Crystal & Space group & Method & Result \\
\hline
SrCaPd5Ge2 & P4/mmm & r2SCAN & minimum Pd–Ge interatomic distance 2.44 Å; shortest Pd–Pd bond length 3.03 Å; minimum Sr–Pd interatomic distance 3.03 Å; minimum Ca–Pd interatomic distance 3.24 Å \\
Sr2CaPbBr8 & P2/m & r²SCAN+rVV10 & minimum Ca–Br interatomic distance 2.90 Å; minimum Pb–Br interatomic distance 3.00 Å; minimum Sr–Br interatomic distance 3.02 Å \\
C14H12N2S4 & P2_1/c & r²SCAN+rVV10 & minimum C–H interatomic distance 1.08 Å; minimum C–N interatomic distance 1.31 Å; shortest C–C bond length 1.36 Å; minimum C–S interatomic distance 1.71 Å \\
AgAlGeSe4 & I-4 & r²SCAN+rVV10 & minimum Ge–Se interatomic distance 2.37 Å; minimum Al–Se interatomic distance 2.41 Å; minimum Ag–Se interatomic distance 2.64 Å \\
LiAg5Br6 & P3m1 & r²SCAN+rVV10 & minimum Li–Br interatomic distance 2.59 Å; minimum Ag–Br interatomic distance 2.61 Å \\
CaNiSb & I4_1md & r2SCAN & minimum Ni–Sb interatomic distance 2.47 Å; minimum Ca–Ni interatomic distance 3.26 Å \\
BaAg2RhCl8 & P-1 & r²SCAN+rVV10 & minimum Rh–Cl interatomic distance 2.32 Å; minimum Ag–Cl interatomic distance 2.48 Å; minimum Ba–Cl interatomic distance 3.10 Å \\
Ba4AgSn3O12 & Im-3m & r2SCAN & minimum Sn–O interatomic distance 2.04 Å; minimum Ag–O interatomic distance 2.10 Å; minimum Ba–O interatomic distance 2.93 Å \\
Rh2Cm5O12 & C2/m & r2SCAN & minimum Rh–O interatomic distance 1.97 Å; nearest-neighbour distance d(Cm–O) 2.34 Å \\
FrRbAg2F5 & P4/mmm & r2SCAN & minimum Ag–F interatomic distance 2.21 Å; minimum Rb–F interatomic distance 2.84 Å; minimum Fr–F interatomic distance 3.11 Å \\
Yb2CdGe2 & P4/mbm & r2SCAN & shortest Ge–Ge bond length 2.50 Å; minimum Cd–Ge interatomic distance 2.89 Å; minimum Yb–Ge interatomic distance 2.98 Å \\
Na2PaPuTe4 & P2/m & r²SCAN+rVV10 & minimum Pa–Te interatomic distance 3.12 Å; minimum Pu–Te interatomic distance 3.17 Å; minimum Na–Te interatomic distance 3.19 Å \\
SrRhIr2Ga4 & R-3m & r2SCAN & minimum Rh–Ga interatomic distance 2.53 Å; minimum Ir–Ga interatomic distance 2.55 Å; minimum Sr–Ga interatomic distance 3.19 Å \\
SrCoTeO6 & C2 & r²SCAN+U & minimum Co–O interatomic distance 1.84 Å; minimum Te–O interatomic distance 1.92 Å; minimum Sr–O interatomic distance 2.52 Å \\
Ag2InSiTe4 & Fmm2 & r²SCAN+rVV10 & minimum Si–Te interatomic distance 2.54 Å; minimum Ag–Te interatomic distance 2.76 Å; minimum In–Te interatomic distance 2.93 Å \\
Y2Pd7Al12 & P-6 & r2SCAN & minimum Pd–Al interatomic distance 2.49 Å; minimum Y–Pd interatomic distance 3.16 Å; minimum Y–Al interatomic distance 3.18 Å \\
orthorhombic dichromium boride & - & r2SCAN & shortest B–B bond length 2.12 Å; minimum Cr–B interatomic distance 2.19 Å \\
TiV2Rh & F-43m & r2SCAN & minimum Ti–Rh interatomic distance 2.64 Å; minimum Ti–V interatomic distance 2.64 Å; shortest V–V bond length 2.64 Å \\
K3ZnFe2F9 & C2 & r²SCAN+U & minimum Fe–F interatomic distance 1.99 Å; minimum Zn–F interatomic distance 2.01 Å; minimum K–F interatomic distance 2.83 Å \\
Rb3LaTb2Se6 & C2/m & r²SCAN+rVV10 & minimum Tb–Se interatomic distance 2.90 Å; minimum La–Se interatomic distance 3.00 Å; minimum Rb–Se interatomic distance 3.37 Å \\
CaAg(SeO3)2 & C2/c & r2SCAN & minimum Se–O interatomic distance 1.67 Å; minimum Ag–O interatomic distance 2.14 Å; minimum Ca–O interatomic distance 2.46 Å \\
V5Fe6Sn & Immm & r2SCAN & minimum V–Fe interatomic distance 2.45 Å; minimum Fe–Sn interatomic distance 2.67 Å \\
AgNi2GaF8 & Cmmm & r²SCAN+U & minimum Ga–F interatomic distance 1.87 Å; minimum Ni–F interatomic distance 2.00 Å; minimum Ag–F interatomic distance 2.24 Å \\
AgSeF6 & Fm-3m & r2SCAN & minimum Se–F interatomic distance 1.86 Å; minimum Ag–F interatomic distance 2.28 Å \\
W2MoTe6 & P-6m2 & r²SCAN+rVV10 & minimum Mo–Te interatomic distance 2.72 Å; minimum W–Te interatomic distance 2.72 Å \\
vanadium oxydibromide & Immm & r²SCAN+U+rVV10 & minimum V–O interatomic distance 1.79 Å; minimum V–Br interatomic distance 2.55 Å \\
Ca8Ag2Sn & C2/m & r2SCAN & minimum Ca–Ag interatomic distance 3.05 Å; minimum Ca–Sn interatomic distance 3.33 Å \\
YPO & Pnma & r2SCAN & shortest P–P bond length 2.27 Å; minimum Y–O interatomic distance 2.28 Å \\
Na2(OH)F & P21/m & r²SCAN+rVV10 & minimum O–H interatomic distance 0.96 Å; minimum Na–O interatomic distance 2.28 Å; minimum Na–F interatomic distance 2.30 Å \\
Ca2Cu2Sn3 & Cmcm & r2SCAN & shortest Cu–Cu bond length 2.63 Å; minimum Cu–Sn interatomic distance 2.63 Å; minimum Ca–Cu interatomic distance 3.06 Å; minimum Ca–Sn interatomic distance 3.20 Å \\
Ba8RhAu2Sb & P2/m & r2SCAN & minimum Ba–Rh interatomic distance 3.05 Å; minimum Ba–Au interatomic distance 3.29 Å; minimum Ba–Sb interatomic distance 3.38 Å \\
Rb2InNpBr6 & P21/c & r²SCAN+U & minimum Np–Br interatomic distance 2.90 Å; minimum In–Br interatomic distance 3.23 Å; minimum Rb–Br interatomic distance 3.44 Å \\